Formula, Space group, System, Method, Remark, Result
trigonal CsGeVCl6, P312, -, r²SCAN+U+rVV10, -, effective hole mass parallel to the ab plane 2.3 m₀
tetragonal Rb2TcOCl5, I4mm, -, r²SCAN+rVV10, -, ⟨q_Bader⟩(Rb) 0.88 e; ⟨q_Bader⟩(Tc) 1.93 e; ⟨q_Bader⟩(O) -0.67 e; ⟨q_Bader⟩(Cl) -0.60 e
orthorhombic RaMnF4, Cmc21, -, r²SCAN+U, -, principal EFG component V_zz at the Ra site 29.1 ×10²¹ V/m²; asymmetry parameter η of the Ra EFG tensor 0.26; principal EFG component V_zz at the Mn site 2.26 ×10²¹ V/m²; asymmetry parameter η of the Mn EFG tensor 0.73; magnitude of C_Q(Mn) 18.0 MHz; highest-frequency Mn NQR line 4.98 MHz
rhombohedral zinc selenide (ZnSe), R3m, 300 K, r2SCAN, -, median heat-carrier MFP 120 nm; median v_g (heat carriers) 2.2 km s⁻¹; median phonon lifetime (heat-carrying modes) 44 ps
SrTi3(BO3)4, C2, -, r²SCAN+U, -, paramagnetic Curie–Weiss temperature -4.5 K
trigonal MgZn4Te5, P3m1, -, r²SCAN+rVV10 and r²SCAN, -, maximum thickness-shear electromechanical coupling coefficient k² 0.2 %; maximum effective transverse piezoelectric stress constant of a clamped thin film 0.07 C m⁻²; maximum thin-film energy harvesting figure of merit 0.06 GPa
tetragonal V2Ni9Ga, P4/mmm, -, r2SCAN, -, magnetization 0.079 T; DOS spin polarization at E_F 80 %
tetragonal AcNbO4, I41/a, -, r2SCAN, -, E above hull 0.0 meV atom⁻¹; cohesive energy (E_coh) 6.98 eV per atom; ρ 6.94 g/cm3; spin-orbit-corrected formation energy per atom -3.421 eV per atom
orthorhombic Cs2TeOF4, Cmcm, "Te-site Bi (Bi_Te), substitution level 1/4", DD-r²SCANH, doubtful, calculated width of the largest electronic gap close to E_F 6.613 eV
rhombohedral CuZnP, R3m, -, r2SCAN, -, R(450 nm) 46 %; R(550 nm) 40 %; R(633 nm) 37 %; R(650 nm) 37 %
Y2Mn3OsSi4, P-4m2, -, PBEsol, -, bulk modulus K 154 GPa
rhombohedral Rb3K5H8, R-3m, -, r2SCAN, -, heat of formation -0.3 eV per atom